buetschliite (K2Ca(CO3)2), p-type carriers; HSE06 + spin-orbit coupling; largest ratio of power factor to scattering time at 300 K 8.9 ×10¹⁰ W/(m K² s); largest ratio of power factor to scattering time at 600 K 23 ×10¹⁰ W/(m K² s); largest ratio of power factor to scattering time at 900 K 31 ×10¹⁰ W/(m K² s)
Au2O(SeO3)2 in Pba2, orthorhombic, p-type carriers; r²SCAN + spin-orbit coupling (remark: The undoped crystal's own electrons and holes change the coefficient by 10 μV/K or more up to 10¹⁸ per cm³ at 900 K, and the second set's often at heavier doping and lower temperature too. Those values hang on the gap, and on giving electrons and holes the same relaxation time. r2SCAN usually makes a gap too narrow. HSE06 gives these bands a gap of 3.03 eV; The holes are so heavy that they may hop rather than move in bands, which the calculation assumes); largest ratio of power factor to scattering time at 300 K 3.7 ×10¹⁰ W/(m K² s); largest ratio of power factor to scattering time at 600 K 2.3 ×10¹⁰ W/(m K² s); largest ratio of power factor to scattering time at 900 K 1.7 ×10¹⁰ W/(m K² s)
Ba4B2ON4 in Cmce, electrons; HSE06 + spin-orbit coupling; largest ratio of power factor to scattering time at 300 K 16 ×10¹⁰ W/(m K² s); largest ratio of power factor to scattering time at 600 K 26 ×10¹⁰ W/(m K² s); largest ratio of power factor to scattering time at 900 K 35 ×10¹⁰ W/(m K² s)
(H3O)LiSO4 in Pna21, orthorhombic, electron transport; HSE06 + spin-orbit coupling; largest ratio of power factor to scattering time at 600 K 8.9 ×10¹⁰ W/(m K² s); largest ratio of power factor to scattering time at 900 K 17 ×10¹⁰ W/(m K² s)
Cd2SeS in P-4m2, tetragonal, electron transport; r²SCAN + spin-orbit coupling; largest ratio of power factor to scattering time at 300 K 1.4 ×10¹⁰ W/(m K² s); largest ratio of power factor to scattering time at 600 K 3.8 ×10¹⁰ W/(m K² s); largest ratio of power factor to scattering time at 900 K 6.9 ×10¹⁰ W/(m K² s)
Cs2Pt3S4 in Fmmm, orthorhombic, electron transport; HSE06 + spin-orbit coupling; largest ratio of power factor to scattering time at 300 K 26 ×10¹⁰ W/(m K² s); largest ratio of power factor to scattering time at 600 K 37 ×10¹⁰ W/(m K² s); largest ratio of power factor to scattering time at 900 K 39 ×10¹⁰ W/(m K² s)
sodium hydrazinidoborane in P21/c, monoclinic, electron transport; r²SCAN + spin-orbit coupling; largest ratio of power factor to scattering time at 300 K 9.7 ×10¹⁰ W/(m K² s); largest ratio of power factor to scattering time at 600 K 22 ×10¹⁰ W/(m K² s); largest ratio of power factor to scattering time at 900 K 31 ×10¹⁰ W/(m K² s)
strontium thiocyanate in C2/c, monoclinic, p-type carriers; r²SCAN + spin-orbit coupling; largest ratio of power factor to scattering time at 300 K 13 ×10¹⁰ W/(m K² s); largest ratio of power factor to scattering time at 600 K 19 ×10¹⁰ W/(m K² s); largest ratio of power factor to scattering time at 900 K 22 ×10¹⁰ W/(m K² s)
Ca2(C2O4)Cl2·2H2O in C2/m, monoclinic, electron transport; r²SCAN + spin-orbit coupling; largest ratio of power factor to scattering time at 300 K 9.1 ×10¹⁰ W/(m K² s); largest ratio of power factor to scattering time at 600 K 12 ×10¹⁰ W/(m K² s); largest ratio of power factor to scattering time at 900 K 12 ×10¹⁰ W/(m K² s)
kyanite (Al2SiO5) in P-1, holes; r²SCAN + spin-orbit coupling; largest ratio of power factor to scattering time at 300 K 12 ×10¹⁰ W/(m K² s); largest ratio of power factor to scattering time at 600 K 19 ×10¹⁰ W/(m K² s); largest ratio of power factor to scattering time at 900 K 22 ×10¹⁰ W/(m K² s)
hexahydroborite (Ca[B(OH)4]2·2H2O), p-type carriers; r²SCAN + spin-orbit coupling; largest ratio of power factor to scattering time at 300 K 7.5 ×10¹⁰ W/(m K² s); largest ratio of power factor to scattering time at 600 K 11 ×10¹⁰ W/(m K² s); largest ratio of power factor to scattering time at 900 K 11 ×10¹⁰ W/(m K² s)
AgCu2PSe4 in I-42m, tetragonal, p-type carriers; r²SCAN + spin-orbit coupling (remark: The undoped crystal's own electrons and holes change the coefficient by 10 μV/K or more up to 10¹⁸ per cm³ at 600 K and up to 10¹⁹ at 900 K, and the second set's often at heavier doping and lower temperature too. Those values, of which some even have their sign reversed, hang on the gap, and on giving electrons and holes the same relaxation time. r2SCAN usually makes a gap too narrow. HSE06 gives these bands a gap of 1.22 eV); maximum PF/τ at 300 K with a Seebeck coefficient of at least 100 μV/K in magnitude 21 ×10¹⁰ W/(m K² s)